Co4Ni3 in I4/mmm by EAM (force field) → volume of the conventional unit cell (14 atoms) 154.6 Å³